First-principles data

At the DFT (r2SCAN) level, Fe4Ni5 intermetallic (I4/mmm, No. 139) shows a unit-cell volume of 201.4 Å³ and a number of atoms in the cell of 18.

At the DFT-PBEsol level, tungsten molybdenum silicide (WMoSi4) (P4/mmm, No. 123) shows a volume of the conventional unit cell of 79.90 Å³ and a number of atoms in the cell of 6.

According to DFT-PBEsol, La (Im-3m) has a unit cell volume (2 atoms) of 69.35 Å³ and a volume per atom of 34.68 Å³.

According to optB88-vdW, tin lead telluride (Sn3PbTe4) (Pm-3m, No. 221) has a unit cell volume (8 atoms) of 279.3 Å³.

At the r²SCAN+U level, ZnCo3(P2O7)2 (P21/c) shows a conventional cell volume (44 atoms) of 469.5 Å³.

At the BLYP level, monoclinic SrCrO4 shows a unit cell volume of 371.8 Å³ and a number of atoms in the cell of 24.

At the PET-OMAD-S (machine-learned potential) level, Ba2SrCaS4 (P2/m) shows a cell volume V (8 atoms) of 224.4 Å³.

According to DFT-PBEsol, B1 LaP has a volume of the unit cell (8 atoms) of 214.1 Å³.

At the DFT-PBEsol level, strontium aluminum tantalum telluride (Sr2AlTaTe6) (C2/m, No. 12) shows a cell volume (20 atoms) of 618.0 Å³.

According to PET-OMat-S (machine-learned potential), InSb2Ga3N6 (P31m, No. 157) has a volume of the unit cell of 178.4 Å³ and a number of formula units Z of 1.

According to DFT (r2SCAN), yttrium gallium tin germanide (Y4Ga2SnGe3) (Cm, No. 8) has a volume of the unit cell (20 atoms) of 450.9 Å³ and a volume per atom of 22.55 Å³.

At the r²SCAN+rVV10 level, sodium thulium zinc sulfide (NaTmZnS3) (R3m, No. 160) shows a cell volume (hexagonal axes) of 377.3 Å³ and a number of atoms in the cell of 18.

According to r²SCAN+rVV10, rubidium silver thulium chloride (Rb2AgTmCl6) (Fm-3m, No. 225) has a unit cell volume of 1150 Å³ and a number of formula units Z of 4.

According to vdW-DF3-opt1, Sc4Rh3Cu intermetallic (P4/mmm, No. 123) has a volume of the conventional unit cell of 130.6 Å³ and a number of atoms in the cell of 8.

According to r²SCAN+rVV10, Ag8GeTe6 (Pmn2_1, No. 31) has a unit cell volume of 777.6 Å³, a number of formula units Z of 2 and a volume per atom of 25.92 Å³.

At the DFT (r2SCAN) level, copper bismuth selenide (Cu3BiSe4) (I-42m, No. 121) shows a unit-cell volume (Z = 2) of 373.8 Å³.

According to MACE-MPA-0 (a learned potential that was trained on PBE), at its own relaxed structure and not DFT's, galena (PbS) (Fm-3m) has a volume of the unit cell (Z = 4) of 218.1 Å³.

According to r²SCAN+rVV10, lead indium bromide (Pb5InBr11) (C2/m, No. 12) has a unit-cell volume (34 atoms) of 1129 Å³ and a volume per atom of 33.21 Å³.

At the DFT (r2SCAN) level, calcium manganese titanium nitride (CaMnTiN3) (C2/m, No. 12) shows a volume of the unit cell (Z = 4) of 277.4 Å³.

At the r²SCAN+U level, sodium lithium neptunium oxide (NaLiNpO4) (Imma, No. 74) shows a unit cell volume (28 atoms) of 374.9 Å³ and a volume per atom of 13.39 Å³.

At the DFT (r2SCAN) level, Zn2TeS (Cm) shows a unit cell volume of 380.0 Å³ and a number of formula units Z of 4.

At the PET-MAD-S 1.6 (machine-learned potential) level, cadmium beryllium titanium selenide (CdBeTiSe4) (I-4, No. 82) shows a cell volume V (14 atoms) of 356.0 Å³.

According to SevenNet-l3i5 (machine-learned potential), In5PAs4 (R3m, No. 160) has a cell volume (hexagonal axes) of 870.5 Å³ and a number of atoms in the cell of 30.

At the hybrid DFT (HSE06) level, LiS (P-1) shows a unit cell volume (4 atoms) of 71.18 Å³.